Computed values

Crystal; Space group; Theory; Result
TiW₂Ru₅B₂; No. 127; r²SCAN; resistivity–mean free path product along the worst axis 70.6 ×10⁻¹⁶ Ω m²
FeNi₂Rh₉; No. 123; r²SCAN; "resistivity–mean free path product along the worst axis 8.08 ×10⁻¹⁶ Ω m²; spin polarization of the current 19 %"